crystal, symmetry, case, expt., theory, remark, result
BaSnS3, C2/m, -, -, mTASK, -, electron effective mass 0.64 m₀
Ti(0001) on MgWO4(010) (wolframite structure), -, -, -, r2SCAN+rVV10 with HSE06 band edges, -, E_c − E_F at the interface 0.67 eV
HgGe2O5, P-1, -, -, r2SCAN, -, volume 12 Å3/atom
Mo2Mn3Si, R-3m, -, -, PBEsol, -, mean density of states in a window of roughly ±0.2 eV centred on E_F 1.170 states/eV per atom; spin polarization near E_F 27.61 %; G_VRH 122.6 GPa; VRH-averaged elastic modulus E 318.5 GPa; C11 419.2 GPa; C12 216.9 GPa
Ba4TiSn2RuO12, R-3m, -, -, HSE06, -, calculated energy band gap 2.3 eV
Pb3Cd2S5, I4/mmm, -1.5% biaxial strain parallel to (100), -, HISS+SOC, -, calculated lowest direct bandgap 0.807 eV; hole eff. mass (directional harmonic avg.) 0.212 m₀
Ag3NbF8, C222, -, -, r2SCAN+rVV10 shifted to the HSE06 gap, -, real part of the refractive index for E ∥ a at 589 nm 1.59; refractive index at 589 nm for light polarized along b 1.61; c-axis refractive index at 589 nm 1.69
niobium germanium carbide MAX phase, -, -, -, r2SCAN, -, DOS at E_F 0.33 per eV per atom
GeTe, R-3m, "sheet, 1 layer", "GeTe (R3m): surface electron affinity = 4.2 eV (2e+20 carriers per cm³, from Al-Al2O3-GeTe junction, tunnelling)", LDA, -, surface electron affinity (EA) 4.1 eV
Zr3Rh5, Cmcm, (112) surface, -, r2SCAN, perhaps lowered by a distortion, surface energy 2.1 J/m2
Mn2SiO5, C2/c, -, -, r2SCAN, -, volume 11 Å3/atom
a-W–Ir (60 at.% W and 40 at.% Ir), -, -, -, r2SCAN, a learned potential made the glass; this method failed its lab check, total thermal conductivity κ_tot at 600 K 10.4 W/(m·K)
lithium metathioborate (LiBS2), I-42d, -, -, ensemble Monte Carlo (on r2SCAN's valleys corrected by HSE06), -, electron ⟨v⟩ over the first 50 nm travelled at F = 100 kV/cm 1.44 10⁷ cm/s; electron drift velocity v_d at E = 100 kV/cm 1.57 10⁷ cm/s
Rh(110) contact to 1L-MoS2, -, -, -, r2SCAN+rVV10, -, unrelaxed work of separation W_sep 1.994 J/m2; out-of-plane spacing between the 2D layer and the electrode 2.123 Å; contact work function 4.477 eV
Ba3Pd7Al2, R-3m, -, -, r2SCAN, -, ρ × λ (worst axis) 33.0 ×10⁻¹⁶ Ω m²
ordered BaHf0.25Ti0.75O3 (100) surface, I4mm, "terminated by HfTi3O8 over Ba4O4, from the bulk band edges", -, r2SCAN, -, surface electron affinity (EA) 4.1 eV
ZrPd2Au, I4/mmm, -, -, r2SCAN, -, calculated energy band gap 0.0 eV
Ti3In3Al2, -, "film with its surfaces parallel to the (10-10) planes, ~13 Å thick, indexed on the ordered crystal's axes", -, SOGGA, -, calculated energy band gap 0.0 eV
CsTmS2, R-3m, "Cs antisite on the Tm site, in the growth environment that most promotes this defect", -, r2SCAN+rVV10 with HSE06 band edges, further charges may be stable, formation energy with the Fermi level at midgap 2.53 eV
VCu3, P63/mmc, -, -, r2SCAN, not the ground state, C13 72.51 GPa; C33 238.6 GPa; C44 46.14 GPa; maximum local spin moment 2.066 Bohr magnetons; polycrystalline Poisson's ratio ν (Hill average) 0.337; polycrystalline longitudinal elastic wave velocity v_l 4.993 km s⁻¹
CaFeSbO5, C2/c, -, -, r2SCAN+U, elastically unstable, density 4.73 g cm⁻³
lithium perchlorate (LiClO4), Pnma, -, formation enthalpy = -381 kJ/mol (298.15 K), "PET-MAD (a learned potential that was trained on r2SCAN), at its own relaxed structure and not DFT's", -, enthalpy of formation -0.6 eV per atom
BaCa4Te5, C2/m, "-4.5% biaxial strain in the (001) plane, other dimensions held", -, PBEsol, -, lowest optical phonon frequency at Γ (imaginary shown as negative) 61.36 cm-1; mean electronic dielectric constant ε_∞ 7.353; n_∞ (orientational average) 2.712
β-triniobium octachloride, R-3m, -, -, r2SCAN+rVV10 shifted to the HSE06 gap, -, calculated offset of the absorption onset above the band gap 0.22 eV; direct-transition absorption onset at α = 10 × 10⁴ cm⁻¹ 1.34 eV; 589 nm absorption coefficient due to k-conserving transitions 0.25 per μm; η_max of an ideal 0.5 μm thick solar cell (direct transitions only) 21.7 %